Computed values

Formula	Symmetry	Functional	Largest shear thickness coupling k2 [%]	Largest clamped film e31f [C/m²]	Largest harvesting figure [GPa]
CuPt-ordered Ga2AsP	R3m	r2SCAN	0.5	0.20	0.4
ZnGaAlTe4	#82	r2SCAN+rVV10 and r2SCAN	0.1	0.06	0.04
Hg2GeSe4	#82	r2SCAN+rVV10 and r2SCAN	4.7	0.41	1.2
AgIn5S8	#111	r2SCAN+rVV10 and r2SCAN	5.3	0.34	1.5